RuSc in Pm-3m, #221, at the lattice parameters of TiRu / DFT-PBEsol / avg. NN distance rNN: 2.638 Å / Sc-site bond length averaged over the 8 nearest neighbours: 2.638 Å
Mn3Ir3Ge2B in P-6 / DFT-r2SCAN / theoretical density: 11.88 g/cm3 / formation energy with respect to competing phases: 40 meV/atom / cohesive energy: 5.39 eV atom⁻¹ / density of states at the Fermi level: 0.29 per eV per atom
Ba2CoSbO6 in C2/c / DFT-PBEsol / theoretical density: 7.00 g/cm3 / density of states at the Fermi level: 0.51 per eV per atom
GaLu3O6 in R3, #146 / MACE-MPA-0+D3(BJ) (machine-learned potential) / lowest optical phonon frequency at Γ (imaginary shown as negative): 116.6 cm-1